We ran r2SCAN shifted to the HSE06 gap on SnCu₃Cs₂F₁₂ in P2₁/c and found that its direct absorption onset at α = 1 μm⁻¹ is 5.07 eV, its theoretical absorption edge offset above Eg is 0.17 eV, its direct absorption onset at α = 10 μm⁻¹ is 5.80 eV, its direct-transition absorption coefficient α(589 nm) is 0.00 per μm and its limiting efficiency of a 0.5-micrometre-thick solar cell based on the direct absorption spectrum is 0.0 %.
We ran r2SCAN+rVV10 shifted to the HSE06 gap on C₁₂H₁₇N₃O₂S in Pc and found that its direct absorption onset at α = 1 μm⁻¹ is 4.50 eV, its theoretical absorption edge offset above Eg is 0.04 eV, its direct absorption onset at α = 10 μm⁻¹ is 4.58 eV, its direct-transition absorption coefficient α(589 nm) is 0.00 per μm and its limiting efficiency of a 0.5-micrometre-thick solar cell based on the direct absorption spectrum is 0.0 %.
When C₁₀H₂₀Br₂GeS₄ in P2/c is calculated with r2SCAN+rVV10 shifted to the HSE06 gap, the direct absorption onset at α = 1 μm⁻¹ is 4.23 eV, the theoretical absorption edge offset above Eg is 0.55 eV, the direct absorption onset at α = 10 μm⁻¹ is 4.39 eV, the direct-transition absorption coefficient α(589 nm) is 0.00 per μm and the limiting efficiency of a 0.5-micrometre-thick solar cell based on the direct absorption spectrum is 0.0 %.
When Li2MnHfO4 in I-4m2 is calculated with r2SCAN+U shifted to the HSE06 gap, the direct absorption onset at α = 1 μm⁻¹ is 4.35 eV, the theoretical absorption edge offset above Eg is 0.90 eV, the direct absorption onset at α = 10 μm⁻¹ is 4.78 eV, the direct-transition absorption coefficient α(589 nm) is 0.00 per μm and the limiting efficiency of a 0.5-micrometre-thick solar cell based on the direct absorption spectrum is 0.0 %.
When PuCdKBr₆ in P3̄1c is calculated with r2SCAN+rVV10 shifted to the HSE06 gap, the direct absorption onset at α = 1 μm⁻¹ is 5.13 eV, the theoretical absorption edge offset above Eg is 1.68 eV, the direct absorption onset at α = 10 μm⁻¹ is 5.35 eV, the direct-transition absorption coefficient α(589 nm) is 0.00 per μm and the limiting efficiency of a 0.5-micrometre-thick solar cell based on the direct absorption spectrum is 0.2 %.
When AlInCl₄ in Pnma is calculated with r2SCAN+rVV10 shifted to the HSE06 gap, the direct absorption onset at α = 1 μm⁻¹ is 5.17 eV, the theoretical absorption edge offset above Eg is 0.33 eV, the direct absorption onset at α = 10 μm⁻¹ is 5.30 eV, the direct-transition absorption coefficient α(589 nm) is 0.00 per μm and the limiting efficiency of a 0.5-micrometre-thick solar cell based on the direct absorption spectrum is 0.0 %.
When K2AtBr in R-3m is calculated with r2SCAN+rVV10 shifted to the HSE06 gap, the direct absorption onset at α = 1 μm⁻¹ is 4.11 eV, the theoretical absorption edge offset above Eg is 0.05 eV, the direct absorption onset at α = 10 μm⁻¹ is 5.58 eV, the direct-transition absorption coefficient α(589 nm) is 0.00 per μm and the limiting efficiency of a 0.5-micrometre-thick solar cell based on the direct absorption spectrum is 0.0 %.
When C₁₃H₁₀FNO in P2₁ is calculated with r2SCAN+rVV10 shifted to the HSE06 gap, the direct absorption onset at α = 1 μm⁻¹ is 3.77 eV, the theoretical absorption edge offset above Eg is 0.17 eV, the direct absorption onset at α = 10 μm⁻¹ is 3.81 eV, the direct-transition absorption coefficient α(589 nm) is 0.00 per μm and the limiting efficiency of a 0.5-micrometre-thick solar cell based on the direct absorption spectrum is 0.3 %.
We ran r2SCAN+rVV10 shifted to the HSE06 gap on C₁₃H₁₂N₄O in P2₁ and found that its direct absorption onset at α = 1 μm⁻¹ is 4.61 eV, its theoretical absorption edge offset above Eg is 0.06 eV, its direct absorption onset at α = 10 μm⁻¹ is 4.63 eV, its direct-transition absorption coefficient α(589 nm) is 0.00 per μm and its limiting efficiency of a 0.5-micrometre-thick solar cell based on the direct absorption spectrum is 0.0 %.
When LiUO₂(AsO₄)·4H₂O in P4/n is calculated with r2SCAN+rVV10 shifted to the HSE06 gap, the direct absorption onset at α = 1 μm⁻¹ is 5.34 eV, the theoretical absorption edge offset above Eg is 0.32 eV, the direct absorption onset at α = 10 μm⁻¹ is 6.00 eV, the direct-transition absorption coefficient α(589 nm) is 0.00 per μm and the limiting efficiency of a 0.5-micrometre-thick solar cell based on the direct absorption spectrum is 0.0 %.
When Ba2CuPuO6 in I4/m is calculated with r2SCAN shifted to the HSE06 gap, the direct absorption onset at α = 1 μm⁻¹ is 3.34 eV, the theoretical absorption edge offset above Eg is 0.52 eV, the direct absorption onset at α = 10 μm⁻¹ is 3.64 eV, the direct-transition absorption coefficient α(589 nm) is 0.00 per μm and the limiting efficiency of a 0.5-micrometre-thick solar cell based on the direct absorption spectrum is 1.9 %.
We ran r2SCAN shifted to the HSE06 gap on orthorhombic TiY₂O₅ and found that its direct absorption onset at α = 1 μm⁻¹ is 5.35 eV, its theoretical absorption edge offset above Eg is 0.17 eV, its direct absorption onset at α = 10 μm⁻¹ is 5.54 eV, its direct-transition absorption coefficient α(589 nm) is 0.00 per μm and its limiting efficiency of a 0.5-micrometre-thick solar cell based on the direct absorption spectrum is 0.0 %.
We ran r2SCAN+rVV10 shifted to the HSE06 gap on C₁₀H₁₈N₂O₇ in Pc and found that its direct absorption onset at α = 1 μm⁻¹ is 6.80 eV, its theoretical absorption edge offset above Eg is 0.11 eV, its direct absorption onset at α = 10 μm⁻¹ is 7.51 eV, its direct-transition absorption coefficient α(589 nm) is 0.00 per μm and its limiting efficiency of a 0.5-micrometre-thick solar cell based on the direct absorption spectrum is 0.0 %.
When Rb3CdB5O10 in P21/c is calculated with r2SCAN shifted to the HSE06 gap, the direct absorption onset at α = 1 μm⁻¹ is 5.75 eV, the theoretical absorption edge offset above Eg is 0.25 eV, the direct absorption onset at α = 10 μm⁻¹ is 6.85 eV, the direct-transition absorption coefficient α(589 nm) is 0.00 per μm and the limiting efficiency of a 0.5-micrometre-thick solar cell based on the direct absorption spectrum is 0.0 %.
We ran r2SCAN+U shifted to the HSE06 gap on Ta₂NiSr₃O₉ in P3̄m1 and found that its direct absorption onset at α = 1 μm⁻¹ is 5.13 eV, its theoretical absorption edge offset above Eg is 0.41 eV, its direct absorption onset at α = 10 μm⁻¹ is 5.66 eV, its direct-transition absorption coefficient α(589 nm) is 0.00 per μm and its limiting efficiency of a 0.5-micrometre-thick solar cell based on the direct absorption spectrum is 0.0 %.
When B3N3H12 in Pbcm is calculated with r2SCAN+rVV10 shifted to the HSE06 gap, the direct absorption onset at α = 1 μm⁻¹ is 7.44 eV, the theoretical absorption edge offset above Eg is 0.14 eV, the direct absorption onset at α = 10 μm⁻¹ is 7.92 eV, the direct-transition absorption coefficient α(589 nm) is 0.00 per μm and the limiting efficiency of a 0.5-micrometre-thick solar cell based on the direct absorption spectrum is 0.0 %.
When manganese(II) chloride (MnCl₂) in P3̄m1 is calculated with r2SCAN+U+rVV10 shifted to the HSE06 gap, the direct absorption onset at α = 1 μm⁻¹ is 5.75 eV, the theoretical absorption edge offset above Eg is 1.10 eV, the direct absorption onset at α = 10 μm⁻¹ is 6.48 eV, the direct-transition absorption coefficient α(589 nm) is 0.00 per μm and the limiting efficiency of a 0.5-micrometre-thick solar cell based on the direct absorption spectrum is 0.0 %.
When TlLu(SeO4)2 in P-3m1 is calculated with r2SCAN shifted to the HSE06 gap, the direct absorption onset at α = 1 μm⁻¹ is 6.29 eV, the theoretical absorption edge offset above Eg is 0.71 eV, the direct absorption onset at α = 10 μm⁻¹ is 6.42 eV, the direct-transition absorption coefficient α(589 nm) is 0.00 per μm and the limiting efficiency of a 0.5-micrometre-thick solar cell based on the direct absorption spectrum is 0.0 %.
We ran r2SCAN shifted to the HSE06 gap on Sn₂SrF₆ in C2/c and found that its direct absorption onset at α = 1 μm⁻¹ is 4.61 eV, its theoretical absorption edge offset above Eg is 0.11 eV, its direct absorption onset at α = 10 μm⁻¹ is 4.79 eV, its direct-transition absorption coefficient α(589 nm) is 0.00 per μm and its limiting efficiency of a 0.5-micrometre-thick solar cell based on the direct absorption spectrum is 0.0 %.
We ran r2SCAN shifted to the HSE06 gap on BiLuCa₂O₆ in P2₁/c and found that its direct absorption onset at α = 1 μm⁻¹ is 3.98 eV, its theoretical absorption edge offset above Eg is 0.24 eV, its direct absorption onset at α = 10 μm⁻¹ is 4.19 eV, its direct-transition absorption coefficient α(589 nm) is 0.00 per μm and its limiting efficiency of a 0.5-micrometre-thick solar cell based on the direct absorption spectrum is 0.0 %.
When InBa₂F₇ in P2₁/c is calculated with r2SCAN shifted to the HSE06 gap, the direct absorption onset at α = 1 μm⁻¹ is 7.62 eV, the theoretical absorption edge offset above Eg is 0.12 eV, the direct absorption onset at α = 10 μm⁻¹ is 8.28 eV, the direct-transition absorption coefficient α(589 nm) is 0.00 per μm and the limiting efficiency of a 0.5-micrometre-thick solar cell based on the direct absorption spectrum is 0.0 %.
When strontium metaborate (SrB₂O₄) in Cc is calculated with r2SCAN shifted to the HSE06 gap, the direct absorption onset at α = 1 μm⁻¹ is 7.97 eV, the theoretical absorption edge offset above Eg is 0.49 eV, the direct absorption onset at α = 10 μm⁻¹ is 8.39 eV, the direct-transition absorption coefficient α(589 nm) is 0.00 per μm and the limiting efficiency of a 0.5-micrometre-thick solar cell based on the direct absorption spectrum is 0.0 %.
We ran r2SCAN+rVV10 shifted to the HSE06 gap on Sr₃Cs₂Br₈ in C2/m and found that its direct absorption onset at α = 1 μm⁻¹ is 5.83 eV, its theoretical absorption edge offset above Eg is 0.16 eV, its direct absorption onset at α = 10 μm⁻¹ is 6.55 eV, its direct-transition absorption coefficient α(589 nm) is 0.00 per μm and its limiting efficiency of a 0.5-micrometre-thick solar cell based on the direct absorption spectrum is 0.0 %.
We ran r2SCAN+U shifted to the HSE06 gap on FeTlF₄ in C2/c and found that its direct absorption onset at α = 1 μm⁻¹ is 3.84 eV, its theoretical absorption edge offset above Eg is 0.20 eV, its direct absorption onset at α = 10 μm⁻¹ is 3.98 eV, its direct-transition absorption coefficient α(589 nm) is 0.00 per μm and its limiting efficiency of a 0.5-micrometre-thick solar cell based on the direct absorption spectrum is 0.3 %.